Calculations on substitutional As adjacent to substitutional N (AsC–NC) in C (space group Fd-3m) with DFT-HSE06 yield a transition level above valence band (+2/+1) of 2.31 eV, a transition level below conduction band (+2/+1) of 2.99 eV, a transition level above valence band (+1/0) of 2.94 eV and a transition level below conduction band (+1/0) of 2.37 eV.